At the r²SCAN level, LiAg(BF4)2 (P-3m1, No. 164) shows an E_hull of 4 meV per atom, an energy of cohesion of 4.83 eV/atom and a ρ of 3.35 g/cc.